Calculated properties

[r2SCAN] SmPb2Sn (P4/mmm, No. 123) (remark: 4f moments left out): net magnetic moment = 0.00 μB per formula unit
[SCAN] TiCu3 (Pm-3m, No. 221) (remark: doubtful: the cell isn't fully relaxed): magnetic moment = 1.64 μB/formula unit
[r2SCAN] Ba2WO3N (Immm, No. 71): total magnetic moment per formula unit = 0.00 μB
[r2SCAN] Sc5Si3 (P63/mcm): magnetic moment = 0.00 μB per formula unit
[r²SCAN+U] MnCrCl4 (Fdd2, No. 43): net moment per formula unit = 4.00 μB
[r2SCAN] CrP2 (C2/m, No. 12): magnetic moment = 0.00 μB per formula unit
[vdW-DF-C09] Pd2Co3In3 (P-62m, No. 189) (remark: another spin order may be lower): magnetic moment per formula unit = 4.11 μB
[r2SCAN] TmB18C3 (Imma, No. 74) (remark: 4f moments left out): total magnetization = 0.00 μB per formula unit
[r²SCAN+rVV10] brannerite-type MgV2O6 (C2/m): magnetic moment = 0.00 μB per formula unit
[r²SCAN+U] Li2Mn2Si4O11 (P-1, No. 2) (remark: the magnetic order is undecided): total spin moment = 0.00 μB per formula unit
[PBEsol] FeCo2Ir2ZnGa2 (Fmm2) (remark: another spin order may be lower): total spin moment = 4.7 μB per formula unit
[PBE] manganosite (MnO) (remark: not the ground state): total spin moment = 4.73 μB/formula unit
[PBE] BaYGa2 (Pmmn, No. 59): net moment = 0.00 μB/formula unit
[revTPSS] IrNiCoCu (P3m1, No. 156) (remark: another spin order may be lower): magnetic moment per formula unit = 2.97 μB
[PBE+U] ramsdellite MnO2 (Pnma): total magnetic moment per formula unit = 0.00 μB
[r2SCAN] Ti5Hg3 (Cmmm, No. 65): net magnetic moment = 6.74 μB/formula unit